Simulation summary

La8CuAg2 [C2/m] was studied in r2SCAN, where its field gradient Vzz (Cu) equals -0.59 ×10²¹ V/m², its field gradient's asymmetry (Cu) equals 0.31, its quadrupole coupling size (Cu) equals 3.13 MHz, its highest NQR line (Cu) equals 1.59 MHz, its field gradient Vzz (Ag) equals 8.87 ×10²¹ V/m² and its field gradient's asymmetry (Ag) equals 0.39.

rhombohedral Ca3MnNi8 [R3m, rhombohedral] was studied in r2SCAN, where its field gradient Vzz (Mn) equals -0.38 ×10²¹ V/m², its field gradient's asymmetry (Mn) equals 0.00, its quadrupole coupling size (Mn) equals 2.99 MHz and its highest NQR line (Mn) equals 0.898 MHz.

Within r2SCAN, orthorhombic B4Cr2W [Immm, orthorhombic] is found to have a field gradient Vzz (W) of 14.8 ×10²¹ V/m², a field gradient's asymmetry (W) of 0.29, a field gradient Vzz (Cr) of 1.92 ×10²¹ V/m², a field gradient's asymmetry (Cr) of 0.02, a quadrupole coupling size (Cr) of 6.97 MHz and a highest NQR line (Cr) of 3.49 MHz.

Within r2SCAN, cubic CaCu4Pd [F-43m, cubic] is found to have a field gradient Vzz (Ca) of 0.00 ×10²¹ V/m², a field gradient Vzz (Pd) of 0.00 ×10²¹ V/m², a field gradient Vzz (Cu) of -3.72 ×10²¹ V/m², a field gradient's asymmetry (Cu) of 0.00, a quadrupole coupling size (Cu) of 19.8 MHz and a highest NQR line (Cu) of 9.88 MHz.

Within r2SCAN, Ca2BiIrO6 [P21/c] is found to have a field gradient Vzz (Ca) of -2.94 ×10²¹ V/m², a field gradient's asymmetry (Ca) of 0.65, a quadrupole coupling size (Ca) of 2.90 MHz, a highest NQR line (Ca) of 0.593 MHz, a field gradient Vzz (Bi) of 8.50 ×10²¹ V/m² and a field gradient's asymmetry (Bi) of 0.64.

Within r2SCAN, tetragonal N5NpRa4 [I4, tetragonal] is found to have a field gradient Vzz (Ra) of 36.4 ×10²¹ V/m² and a field gradient's asymmetry (Ra) of 0.90.

triclinic C9H8Cl3NO2 [P-1, triclinic] was studied in r2SCAN+rVV10, where its field gradient Vzz (N) equals -10.4 ×10²¹ V/m², its field gradient's asymmetry (N) equals 0.21, its quadrupole coupling size (N) equals 5.12 MHz and its highest NQR line (N) equals 4.11 MHz.

Within r2SCAN+U, rhombohedral Fe3O8RhZn2 [R-3m, rhombohedral] is found to have a field gradient Vzz (Zn) of -0.36 ×10²¹ V/m², a field gradient's asymmetry (Zn) of 0.00, a quadrupole coupling size (Zn) of 1.07 MHz, a highest NQR line (Zn) of 0.320 MHz, a field gradient Vzz (Fe) of -1.16 ×10²¹ V/m² and a field gradient's asymmetry (Fe) of 0.86.